Simulation summary

monoclinic Sr7W4O19 (C2/m) by r²SCAN+rVV10 => unit-cell volume (60 atoms) 783.6 Å³
tetragonal Pd3PtAu4 (I4/mmm) by DFT-r2SCAN => unit-cell volume (16 atoms) 259.2 Å³
orthorhombic ScAsS (Pnma) by DFT-r2SCAN => unit-cell volume (Z = 4) 218.4 Å³
hexagonal SrMgPF (P63mc) by DFT-r2SCAN => unit-cell volume (Z = 2) 167.7 Å³
NbO-type tungsten mononitride by r²SCAN+SOC => unit-cell volume 68.88 Å³, number of formula units Z 3, volume per atom 11.48 Å³
orthorhombic NaRh2B2 (Fddd) by DFT-r2SCAN => unit-cell volume 559.2 Å³, number of formula units Z 8
Sn2SiS2Se4 (P3m1) by HSE06+D3(BJ) => unit-cell volume 198.9 Å³, number of atoms in the cell 9, volume per atom 22.10 Å³
trigonal ScLa (P-3m1) by r²SCAN-L => unit-cell volume (Z = 2) 122.4 Å³
orthorhombic Ti3CSe (Cmcm) by DFT-r2SCAN => unit-cell volume (20 atoms) 276.0 Å³
tetragonal LuTaO4 (lutetium orthotantalate) (P-4m2) by DFT-r2SCAN => unit-cell volume 67.14 Å³, number of atoms in the cell 6, volume per atom 11.19 Å³
orthorhombic CuCd2ScTe4 (Fmm2) by PET-OMAD-S (machine-learned potential) => unit-cell volume (Z = 4) 1017 Å³
orthorhombic GeSc2SeTe3 (Imm2) by DFT-PBE => unit-cell volume (Z = 2) 391.5 Å³, volume per atom 27.96 Å³
Li2WO3(TeO3) (P21/c) by HSEsol => unit-cell volume (Z = 4) 473.6 Å³
monoclinic Ni2O3 (dinickel trioxide) (C2/m) by r²SCAN+U => unit-cell volume 187.2 Å³, number of formula units Z 4
rhombohedral Mg2IrZnO6 (R3) by MACE-MPA-0 (machine-learned potential) => unit-cell volume (hexagonal axes) 328.7 Å³, number of formula units Z 3
trigonal InMnVF6 (P312) by MACE-MPA-0 (machine-learned potential) => unit-cell volume (Z = 1) 164.1 Å³